Simulation summary

r2SCAN run on AuAgMg (Imm2, orthorhombic) finished: ⟨ε2^inter⟩ (800–2500 nm) = 24